First-principles data

Formula, Space group, Case, Method, Remark, Electron effective mass [m0]
AuC6F5, Cmcm, -, r2SCAN+D3(BJ), -, 0.90
ZnCuSrF6, C2, -, DFT (r2SCAN), -, 32.00
Al2AgLiTe3Se, Cm, -, DFT (r2SCAN), doubtful, 0.27
PbNiLuLi, F-43m, +1% (001) biaxial strain, DFT-PBEsol, doubtful, 0.68